Compound  Symmetry  Functional  Result
CdFrGdTe3  Cmcm  r²SCAN+rVV10  occupied Te 5s band centre relative to the VBM -10.39 eV; Te 5p orbital occupancy per atom 4.8; occupied Te 5p band centre relative to the VBM -1.69 eV
GaPbRbSe3  Cmcm  r²SCAN+rVV10  occupied Ga 4s band centre relative to the VBM -7.29 eV; Ga 4p orbital occupancy per atom 1.7; Se 4p orbital occupancy per atom 4.7; occupied Se 4p band centre relative to the VBM -2.38 eV
CaYAsS  R3m  r2SCAN meta-GGA  occupied S 3p band centre relative to the VBM -3.38 eV
AuPaBr6  P-1  r²SCAN+rVV10  occupied Br 4p band centre relative to the VBM -1.98 eV
K3Pu2SbTe6  C2/m  r²SCAN+rVV10  occupied Sb 5s band centre relative to the VBM -8.41 eV; Sb 5p orbital occupancy per atom 2.5; Te 5s orbital occupancy per atom 1.7; occupied Te 5s band centre relative to the VBM -10.36 eV; Te 5p orbital occupancy per atom 4.6; occupied Te 5p band centre relative to the VBM -1.83 eV
KLiTe3Zr  P21/m  r²SCAN+rVV10  occupied Te 5p band centre relative to the VBM -2.05 eV
Rb4S12SnU3  Im-3m  r²SCAN+rVV10  occupied Sn 5s band centre relative to the VBM -5.86 eV; Sn 5p orbital occupancy per atom 1.8; S 3p orbital occupancy per atom 4.4; occupied S 3p band centre relative to the VBM -2.31 eV
I2SSeZr  P-1  r²SCAN+rVV10  occupied I 5p band centre relative to the VBM -2.04 eV
Cs2UI5Cl  I4mm  r²SCAN+U  occupied I 5p band centre relative to the VBM -1.20 eV; Cl 3p orbital occupancy per atom 5.4; occupied Cl 3p band centre relative to the VBM -2.66 eV
Ag2B2Se3S  C2  r2SCAN meta-GGA  occupied S 3p band centre relative to the VBM -4.17 eV